First-principles data

* Ta2Nb2V7Ge in P-3m1: r²SCAN magnetic moment per atom 0.0 Bohr magnetons per atom
* RhPd6Au in P4/mmm, no. 123: r²SCAN real dielectric function ε1(633 nm) -17, imaginary part of the dielectric constant at a wavelength of 633 nm 21
* LaIn2 in Imma, (101) surface, ending in 2 In over La: r²SCAN electron work function 4.3 eV
* LaCuO2 (10-10) in P63/mmc, no. 194, top layer CuO2, then 2 La, from the bulk band edges: HSE06 E_vac − E_CBM 1.9 eV